Computed values

With PBEsol+DMFT, we obtain for SrRhNiBi2 [P4/nmm] (remark: doubtful: the k-mesh, or the interpolation on it, may be too coarse) an electronic heat capacity coefficient γ of 8.270 mJ/(mol K²).
Calculations on HfRhGe [Pnma] with PBEsol+DMFT yield an electronic heat capacity coefficient γ of 5.124 mJ/(mol K²).
With PBEsol+DMFT, we obtain for tetragonal CaLaRu2Sn2 intermetallic [No. 99] an electronic heat capacity coefficient γ of 9.438 mJ/(mol K²).
With r2SCAN+rVV10, we obtain for NaMg2(SO3)2(OH)·H2O [P-1] an isochoric heat capacity (50 K) of 37 J/(mol K), an isochoric heat capacity (100 K) of 102 J/(mol K), an isochoric heat capacity (200 K) of 194 J/(mol K), an isochoric heat capacity (298 K) of 250 J/(mol K), an isochoric heat capacity (600 K) of 326 J/(mol K) and an isochoric heat capacity (1000 K) of 358 J/(mol K).
With r2SCAN+rVV10, we obtain for triclinic NiO12S2 [No. 2] an energy above hull of 80 meV/atom, a cohesive energy of 3.88 eV/atom, a states at Fermi level of 0.48 per eV per atom, an unenhanced Sommerfeld coefficient of 16.9 mJ/(mol K²) and a density of 2.69 g/cm³.
Calculations on tetragonal NbSi4C5 [No. 119] with PET-OMAD-S (machine-learned potential) yield a lowest optical phonon at the zone centre (negative if imaginary) of 126.2 cm⁻¹, a mean linear thermal expansion coefficient at 300 K of 1.801 10⁻⁶/K, a mean Grüneisen parameter at 300 K of 0.489, a heat capacity at constant pressure at 300 K of 151.7 J/(mol K) and an entropy at 298.15 K of 123.1 J/(mol K).
Calculations on the (10-11) surface plane of rhombohedral Co2Sb3 (cobalt antimonide) [No. 167] (10.5 Å thick) with PBEsol+DMFT yield an electronic heat capacity coefficient γ of 19.015 mJ/(mol K²).
With r2SCAN, we obtain for tetragonal SrPt2ZnAl intermetallic [No. 119] an energy above hull of 22 meV/atom, a cohesive energy of 4.55 eV/atom, a states at Fermi level of 0.38 per eV per atom, an unenhanced Sommerfeld coefficient of 4.55 mJ/(mol K²), a density of 9.59 g/cm³ and a formation energy with spin-orbit coupling of -0.875 eV/atom.